First-principles data

Within HSE06 hybrid DFT, HfAsS in Immm is found to have a calculated VBM–CBM gap of 0.00 eV. Cu3PS4 in Pmn21 was studied in DFT (PBEsol), where its modulus of rigidity equals 39 GPa and its modulus of elasticity equals 103 GPa. Ag1 Co1 Ir1 Ni1 in No. 25 was studied in DFT-LDA, where its electronic density of states near the Fermi level (within about 0.2 eV) equals 1.468 states/eV per atom, its mean Fermi speed equals 1.940 10⁵ m/s, its DOS spin polarization near E<sub>F</sub> equals -39.28 % and its maximum site-projected spin moment equals 1.567 Bohr magnetons. Sn5 Y6 in No. 72 was studied in r2SCAN meta-GGA, where its Y 4d orbital occupancy per atom equals 2.0, its occupied Y 4d band center relative to the Fermi level equals -1.72 eV, its Sn 5s orbital occupancy per atom equals 1.4, its occupied Sn 5s band center relative to the Fermi level equals -7.13 eV, its Sn 5p orbital occupancy per atom equals 3.1 and its occupied Sn 5p band center relative to the Fermi level equals -1.81 eV. Within r2SCAN meta-GGA, Ca2 Ni3 Rh1 Sb4 in No. 115 is found to have a R at λ = 450 nm of 38 %, a R at λ = 550 nm of 42 %, a R at λ = 633 nm of 51 % and a R at λ = 650 nm of 52 %. Bi1 In1 S5 Sn2 in No. 36 was studied in r2SCAN and r2SCAN+rVV10 (remark: has imaginary modes), where its high-frequency dielectric constant equals 10.9, its refractive index n equals 3.29, its birefringence δ equals 0.355, its reflectance in the transparent region below the gap equals 0.285, its electronic polarizability equals 41.0 Å³ per formula unit and its ω<sub>LO</sub>,max equals 349 cm⁻¹. Within BLYP, As2 Ca1 Mg1 Na2 in No. 115 is found to have a lowest zone-centre optic mode frequency (negative when imaginary) of -45.43 cm⁻¹. Within r2SCAN+rVV10, the (101) face of Fe1 Ga6 Ni1 in No. 31 (remark: perhaps lowered by a distortion) is found to have a surface formation energy of 1.30 J m-2.